First-principles data

KOsO$_3$ (space group R$\bar{3}$m, No. 166) by r2SCAN => maximum on-site magnetic moment 1.03 Bohr magnetons, magnetization 0.00 T, ferromagnetic stabilization energy relative to the lowest competing magnetic order -156 meV per magnetic atom
Ba$_3$Mn$_4$Ni$_2$P$_6$ (space group I4/mmm, No. 139) by r2SCAN => maximum on-site magnetic moment 3.67 Bohr magnetons, magnetization 0.00 T, absolute spin polarisation at the Fermi level 0.0 %, ferromagnetic stabilization energy relative to the lowest competing magnetic order -512 meV per magnetic atom
MnNi$_6$GeTe (space group Amm2, No. 38) by r2SCAN+rVV10 => maximum on-site magnetic moment 3.56 Bohr magnetons, magnetization 0.01 T, absolute spin polarisation at the Fermi level 29 %, ferromagnetic stabilization energy relative to the lowest competing magnetic order -107 meV per magnetic atom
U3IrPt2Sn3 (space group P-6) by PBE => maximum on-site magnetic moment 2.21 Bohr magnetons, magnetization 0.46 T, absolute spin polarisation at the Fermi level 84 %, ferromagnetic stabilization energy relative to the lowest competing magnetic order 33 meV per magnetic atom